Computed values

With r2SCAN, we obtain for Al2S3 in I41/amd a net magnetic moment of 0.00 μB/atom. Calculations on the (0001) surface of RhTi3Se6 in P-31m with RPBE yield an adsorption energy of H by RPBE of 0.06 eV. Calculations on Ra4CaCu2O6(CO3) in Amm2 with r2SCAN yield a hole mass (along b) of 3.0 m_e, a hole mass (along c) of 3.0 m_e and a hole mass (along a) of 11 m_e. Calculations on Cu3Rh2Mg3 in Pmmm, orthorhombic with r2SCAN yield a plasma frequency of 4.86 eV, a rms Fermi velocity of 6.99 ×10⁵ m/s, a resistivity times mean free path of 15.7 ×10⁻¹⁶ Ω m², a lowest plasma frequency of 3.35 eV, a highest plasma frequency of 5.80 eV and a resistivity times mean free path along best axis of 11.8 ×10⁻¹⁶ Ω m². Calculations on the (10-10) surface of K2HfSi3O9 in P63/m (slab: large) with the study of adsorption in HSE06 (starting from r2SCAN's structures) yield an adsorption energy of OH by HSE06 of 1.23 eV. Calculations on Ti2C in Fd-3m (temperature: 300) with Boltzmann equation in PET-MAD, on a structure that the potential relaxed and DFT didn't yield a mean width of the phonons, as a share of their frequency, at 300 K by the Boltzmann equation in a learned potential of 0.55 %, a share of the lattice thermal conductivity that is tunnelling between modes at 300 K by the Boltzmann equation in a learned potential of 2.79 %, a share of the heat-carrying phonons' scattering that is by four-phonon collisions at 300 K by the Boltzmann equation in a learned potential of 1.8 % and a free path beyond which half of the heat is carried at 300 K by the Boltzmann equation in a learned potential of 80.1 nm. Calculations on interstitial Pr in Pr2(HPO3)3·H2O in P21/c with r2SCAN with HSE06 band edges yield a zero phonon line (hole capture at charge +2) of 4.10 eV, a relaxation energy (hole capture at charge +2) of 1.07 eV, a mean phonon energy (hole capture at charge +2) of 69 meV, a classical barrier to nonradiative capture (hole capture at charge +2) of 2.17 eV, an emission peak if radiative (hole capture at charge +2) of 3.04 eV and an emission width at 300 K (hole capture at charge +2) of 0.69 eV. Calculations on Sn on Sr's site in SrSnV2O8 in C2/c (in the growth that favours it most) with r2SCAN with HSE06 band edges (remark: further charges may be stable) yield a formation energy with Fermi level at valence band top (charge +2) of -3.48 eV, a formation energy with Fermi level at valence band top (charge +1) of -0.70 eV and a formation energy with Fermi level at valence band top (charge 0) of 1.39 eV. Calculations on Zr3C2N in C2/c, monoclinic with r2SCAN yield an elastic constant (C11) of 482 GPa, an elastic constant (C12) of 119 GPa, an elastic constant (C13) of 123 GPa, an elastic constant (C22) of 488 GPa, an elastic constant (C23) of 124 GPa and an elastic constant (C33) of 481 GPa. Calculations on N on O's site in anorthite (CaAl2Si2O8) in P-1 (site 2i at 0.01 0.07 0.33) with r2SCAN with HSE06 band edges yield an emission width at 300 K (electron capture at charge 0) of 0.82 eV. With r2SCAN + SOC, we obtain for hole carriers in CdBaSbF in P4/nmm, tetragonal (remark: The undoped crystal's own electrons and holes change the coefficient by 10 μV/K or more up to 10¹⁹ per cm³ at 600 K and up to 10¹⁹ at 900 K, and the second set's often at heavier doping and lower temperature too. Those values, of which some even have their sign reversed, hang on the gap, and on giving electrons and holes the same relaxation time. r2SCAN usually makes a gap too narrow. HSE06 gives these bands a gap of 0.65 eV) a highest power factor over relaxation time (with a coefficient of at least 100 microvolt per K, 600 K) of 13 ×10¹⁰ W/(m K² s) and a highest power factor over relaxation time (with a coefficient of at least 100 microvolt per K, 900 K) of 31 ×10¹⁰ W/(m K² s). With r2SCAN, we obtain for Ba3Cu2Ga2 in C2/m a width of hyperbolic range of 0.00 eV and a mean interband ε2 from 800 to 2500 nm of 30. Calculations on SnGe3S4 in Pm, monoclinic with r2SCAN+rVV10 yield an elastic constant (C11) of 39.9 GPa, an elastic constant (C12) of 36.7 GPa, an elastic constant (C13) of 10.8 GPa, an elastic constant (C22) of 95.2 GPa, an elastic constant (C23) of 16.2 GPa and an elastic constant (C33) of 49.5 GPa. With a dielectric-dependent hybrid + SOC, we obtain for the Sr0.5Pb0.5Sn0.75Ti0.25O3–PbSnxTi1−xO3 (x = 0.75) heterointerface grown on KNbO3(001) a hole barrier from the first layer into the second of -0.0109 eV, a calculated first layer's gap of 3.93 eV and a calculated second layer's gap of 3.41 eV. With HSE06, we obtain for In on Ga's site next to interstitial O in β-Ga2O3 in C2/m a transition level above valence band (+1/0) of 1.46 eV, a transition level below conduction band (+1/0) of 2.73 eV, a transition level above valence band (0/-2) of 3.07 eV and a transition level below conduction band (0/-2) of 1.11 eV. Calculations on Sn2AuZr in P4/mmm, tetragonal with r2SCAN yield a resistivity times mean free path along worst axis of 12.8 ×10⁻¹⁶ Ω m². With r2SCAN, we obtain for Co12NaK4Te12 in Cmmm, orthorhombic (remark: with spin-orbit coupling) an energy above competing phases of 101 meV/atom. With r2SCAN+rVV10 with HSE06 band edges, we obtain for Fm-3m HfO2(111) on Pn-3m SiC2N4(111) a valence offset (film less substrate) of -1.11 eV and a conduction offset (film less substrate) of -1.24 eV. Calculations on Ni9O14 in P-1, triclinic with r2SCAN+U yield an energy of a vacancy of O in a face of 1.35 eV. Calculations on C4H14N2O6P2Zn2 in P2_1/c, monoclinic with r2SCAN+rVV10 yield a nearest neighbours (N–H) of 1.02 Å, a nearest neighbours (H–C) of 1.09 Å, a nearest neighbours (H–P) of 1.40 Å, a nearest neighbours (P–O) of 1.52 Å and a nearest neighbours (Zn–O) of 1.94 Å. Calculations on Au5As in Amm2, orthorhombic with r2SCAN yield a formation energy of 0.13 eV/atom. With HSE06, we obtain for the Ta_{Nb} defect in a-Nb2O5 (remark: this method missed its lab check; a learned potential made the glass) a standard deviation over sites of the vertical level above valence band (charge +1 to 0) of 0.32 eV. With r2SCAN+rVV10, we obtain for amorphous indium gallium zinc aluminum oxide (In₀.₆₇Ga₀.₁₄Zn₀.₁₁Al₀.₀₈O₁.₄₄₅) (remark: a learned potential made the glass) a Cahill-Pohl minimum thermal conductivity at 300 K of 0.93 W/(m K), a Cahill-Pohl minimum thermal conductivity at high temperature of 1.0 W/(m K), a longitudinal speed of sound of 5.08 km/s and a transverse speed of sound of 2.59 km/s. With r2SCAN, we obtain for NiCa2H4 in C2/c, monoclinic a mean electron effective mass of 1.60 m_e. With LDA, we obtain for the C_{N} defect (site 3 of 4) in InSc6N7 in I4/mmm, tetragonal (with 14.3% carbon) (remark: doubtful) a net spin moment of the cell of 0.178 μB and a largest spin moment on one atom of 0.064 μB. Calculations on a random alloy of MoSe1.727Te0.273 in R3m with HSE06 yield a calculated band gap with spin-orbit coupling of 1.38 eV, a calculated least direct gap of 1.82 eV and a calculated gap bowing of -0.10 eV. Calculations on Cu2Ca3SrO6 in Cm, monoclinic with r2SCAN yield a highest phonon frequency of 664 cm-1, a highest longitudinal phonon frequency at gamma of 664 cm-1, a mean phonon frequency of 291 cm-1, a Debye temperature of the mean phonon frequency of 558 K, a widest phonon gap of 0 cm-1 and a zero point energy of 54.1 meV/atom. With PBEsol, we obtain for the (11-20) surface of FeCo4Ni3 in R3m (3.7 Å film) a largest spin moment on one atom of 2.895 μB. With r2SCAN, we obtain for Al4SrSb2O12 in I4/m, tetragonal an electron Frohlich coupling of 2.49, an electron polaron binding of 154 meV, an electron polaron mass of 0.73 m_e, a hole Frohlich coupling of 5.08, a hole polaron binding of 328 meV and a hole polaron mass of 7.8 m_e. With r2SCAN, we obtain for SiSe2O6 in P2_1/c, monoclinic an elastic constant (C11) of 198 GPa, an elastic constant (C12) of 37.7 GPa, an elastic constant (C13) of 25.5 GPa, an elastic constant (C22) of 54.9 GPa, an elastic constant (C23) of 44.3 GPa and an elastic constant (C33) of 82.2 GPa. Calculations on Ga on Hf's site next to Ga on Hf's site in HfZrO4 in Pc (an ordered alloy) with HSE06 (remark: the host may rearrange around Ga_Hf–Ga_Hf(+1); a lower state of Ga_Hf–Ga_Hf(+1) may be missing; the host may rearrange around Ga_Hf(+1)) yield a binding energy (positive if they attract) (Ga_Hf(0) + Ga_Hf(+1) → Ga_Hf–Ga_Hf(+1)) of 1.70 eV. With r2SCAN, we obtain for Pt4Zr2HfSb4 in I-42m, tetragonal (for T = 600 K) a median free path (heat carriers) of 49 nm, a median speed (heat carriers) of 2.1 km/s and a median lifetime (heat carriers) of 17 ps.